DFT results

compound & space group & system & functional & remark & result & experiment \\
\hline
GaAl3O6 & R-3 & - & r²SCAN & - & band gap's slope at 300 K (by thermal expansion) -0.23 meV/K; band gap's zero point shift (by thermal expansion) -116 meV; band gap's shift at 300 K (by thermal expansion) -148 meV & - \\
HfGaSn & Cmcm & - & r²SCAN & - & mean interband ε2 from 800 to 2500 nm 23 & - \\
orthorhombic CaNb$_2$O$_4$(010)/tetragonal RbAgO(101) & - & - & r2SCAN+rVV10 with HSE06 band edges & - & valence offset (film less substrate) 1.38 eV; conduction offset (film less substrate) 0.596 eV & - \\
α-Al(111)/rhombohedral Al$_2$O$_3$(01$\bar{1}$2) contact, lattice match 4 & - & - & r2SCAN+rVV10 with HSE06 band edges & this method failed a lab check: a barrier's change between two metals on one substrate & electron barrier 3.02 eV; hole barrier 5.17 eV & Al on Al2O3: Schottky barrier for electrons 1.92 eV (film, 298 K, evaporated oxide, counterelectrode interface, photoemission) \\
Sb2Se3 & P21/c & - & r2SCAN+D4 & - & net magnetic moment 0.00 μB per atom & - \\
Sr$_3$SnSe$_4$ & Pmm2 & negative charge carriers (e⁻) & r2SCAN + SOC & The undoped crystal's own electrons and holes change the coefficient by 10 μV/K or more up to 10¹⁸ per cm³ at 900 K, and the second set's often at heavier doping and lower temperature too. Those values hang on the gap, and on giving electrons and holes the same relaxation time. r2SCAN usually makes a gap too narrow. HSE06 gives these bands a gap of 0.98 eV & highest power factor over relaxation time (300 K) 4.5 ×10¹⁰ W/(m K² s); highest power factor over relaxation time (600 K) 8.9 ×10¹⁰ W/(m K² s); highest power factor over relaxation time (900 K) 19 ×10¹⁰ W/(m K² s) & - \\
Ca2SiB2O7 & P-421m & Li on Ca's site & r2SCAN with HSE06 band edges & further charges may be stable & emission width at 300 K (electron capture at charge 0) 0.87 eV & - \\
MgGeSe$_3$ & P2$_1$/m & - & r2SCAN+rVV10 & - & electron mass within layers 0.24 m_e; electron density of states mass 0.67 m_e; effective density of conduction states at 300 K 1.4e+19 per cm³; distance to the next conduction band 0.55 eV; hole mass 0.88 m_e; hole mass within layers 0.61 m_e & - \\
Y2AgAuO4 & P-6m2 & at 300 K & r²SCAN & - & lattice thermal conductivity within one 100 nm grain (a) 7.0 W/(m K); lattice thermal conductivity within one 100 nm grain (b) 7.0 W/(m K); lattice thermal conductivity within one 100 nm grain (c) 8.6 W/(m K) & - \\
Ce$_2$BeS$_4$ & P2$_1$/m & - & r²SCAN & - & volume 21.6 Å³ per atom & - \\
LiCa$_2$Al & Fm$\bar{3}$m & - & r²SCAN & - & permittivity at 633 nm (ε1) 0.48; permittivity at 633 nm (ε2) 9.0 & - \\
Y$_2$AgIn$_2$ & C2/m & - & r²SCAN & - & interband ε2 (3 eV) 8.6; interband ε2 (5 eV) 8.3 & - \\
Zn$_3$MoO$_6$ & R3 & - & AM05 & - & mean electronic relative permittivity 6.119; long-wavelength refractive index (mean over directions) 2.474; birefringence (extraordinary less ordinary index) -0.117 & - \\
TiNb$_2$Ru$_4$Al & R$\bar{3}$m & - & HSE & without LO-TO splitting & highest zone-center phonon frequency 311 cm⁻¹ & - \\
CaIrIn & P$\bar{6}$2m & - & r²SCAN & - & nearest neighbours (Ir–In) 2.76 Å; nearest neighbours (Ca–Ir) 3.00 Å & - \\
Zr2N2Se & P63/mmc & - & a model fitted to full electron-phonon transport (PBEsol, on bands fitted to HSE06's, with spin-orbit coupling) & - & best power factor with holes, as a mean over directions, by a model fitted to full matrix elements 12 μW/(cm K²) & - \\
V$_2$MoRu$_3$ & P4/mmm & - & r²SCAN & - & elastic constant (C11) 397 GPa; elastic constant (C12) 174 GPa; elastic constant (C13) 225 GPa; elastic constant (C33) 372 GPa; elastic constant (C44) 106 GPa; elastic constant (C66) 98.5 GPa & - \\
Ni$_3$SiH & Pm$\bar{3}$m & - & r²SCAN & - & bulk modulus 229 GPa & - \\
PtSe$_2$Br$_6$ & P$\bar{1}$ & - & HSE06+D3(BJ) & - & calculated band gap 2.49 eV & - \\
BaLa$_2$Se$_4$ & Pnma & - & r2SCAN+rVV10 & - & vibrational free energy (50 K) 20 meV/atom; vibrational free energy (100 K) 14 meV/atom; vibrational free energy (200 K) -13 meV/atom; vibrational free energy (298 K) -51 meV/atom; vibrational free energy (600 K) -213 meV/atom; vibrational free energy (1000 K) -488 meV/atom & - \\
silicon monoselenide & Cmc2$_1$ & - & r2SCAN+rVV10 & - & barrier to sliding 5.16 meV/Å²; barrier to sliding, at the harder gap if there are two 5.16 meV/Å² & - \\
PtCu14Au & Amm2 & - & r²SCAN & - & states at the Fermi level 0.29 per eV per atom & - \\
Sr$_{10}$RhRu$_4$O$_{20}$ & I4/m & - & HSE & - & calculated band gap 0.70 eV & - \\
Zr$_2$Ni$_{12}$Si$_7$ & P$\bar{3}$ & Cu$_{Si}$ center (6-fold site), 1 in 14 & WC & doubtful: the average over energy may be far from the value at the Fermi level itself, and can even change the other way & density of states within about 0.4 eV of the Fermi level 0.566 states/eV per atom & - \\